Computed values

I2NbS2 (space group C2/m) by HSEsol => conventional cell volume 589.8 Å³, number of formula units Z 4
AsO4Rh (space group Cmmm) by HSE06 => conventional cell volume (Z = 2) 116.8 Å³, volume per atom 9.732 Å³
Au7Cd16Na6 (space group Fm-3m) by r²SCAN => conventional cell volume 2538 Å³, number of atoms in the cell 116, volume per atom 21.88 Å³
hcp nickel by SCAN => conventional cell volume 20.94 Å³, number of atoms in the cell 2
Fe3Ni (space group P4/mmm) by r²SCAN => conventional cell volume (Z = 1) 46.24 Å³
BHTi (space group P63/mmc) by PBE => conventional cell volume (Z = 4) 94.56 Å³
CdCuGeO4 (space group P4122) by r2SCANh => conventional cell volume 318.4 Å³, number of atoms in the cell 28
ordered RbCuS0.5Te0.5 (space group Amm2) by PET-MAD-S 1.6 (machine-learned potential) => conventional cell volume (12 atoms) 410.5 Å³
cristobalite-type aluminum orthophosphate (space group I-4) by MACE-MPA-0 (machine-learned potential) => conventional cell volume 196.6 Å³, number of formula units Z 2, volume per atom 16.38 Å³
N3PRu2 (space group Pm) by MACE-MPA-0 (machine-learned potential) => conventional cell volume (Z = 1) 64.52 Å³
IrRh2 (space group P-3m1) by SCAN => conventional cell volume (3 atoms) 40.63 Å³, volume per atom 13.54 Å³
C15 Pt2Pu by r²SCAN => conventional cell volume (Z = 8) 457.2 Å³